DFT results

When monoclinic GaAgBr4 in C2, no. 5 is calculated with r²SCAN, the unit cell volume is 399.9 Å³, the number of formula units Z is 2 and the volume per atom is 33.32 Å³.